The (110) surface of HfS (space group I41md) (3.6 Å film) was studied in HSE06 hybrid DFT, where its computed band gap equals 0.00 eV. monoclinic IO<sub>6</sub>PdSr (space group C2, no. 5) was studied in HSE06 hybrid DFT, where its computed band gap equals 2.41 eV. Within DFT (PBEsol), scheelite-type MoO<sub>4</sub>Sr (biaxially strained by -0.75% in the (001) plane) is found to have a lowest optical phonon at the zone centre (negative if imaginary) of 87.71 cm⁻¹, a mean electronic relative permittivity of 3.765, a long-wavelength refractive index (mean over directions) of 1.940 and a birefringence (extraordinary less ordinary index) of 0.011. When unstrained MoO4Sr (I41/a) is measured, the refractive index is 1.91 (at 589 nm). Within r2SCAN meta-GGA, hexagonal BaIr<sub>3</sub>Zn<sub>2</sub> (space group P6/mmm, no. 191) is found to have a site moments (Ir) of 0.26 μB.